Computed values

## HfZn3 (space group Fm-3m, cubic)
GGA-PBEsol results
intrinsic resistivity at 300 K: 21.4 μΩ cm

## NbWC2 (space group P-6m2, hexagonal)
GGA-PBEsol results
intrinsic resistivity at 300 K: 29.5 μΩ cm

## hcp Mg (space group P63/mmc), +3% biaxial strain in the (0001) plane
r²SCAN results
intrinsic resistivity at 300 K: 4.7 μΩ cm
experimental value: unstrained Mg (hcp, P63/mmc): resistivity 4.46 μΩ cm (273 to 293 K)

## TiMoAlC (space group P63mc, hexagonal)
r²SCAN results
intrinsic resistivity at 300 K: 27.0 μΩ cm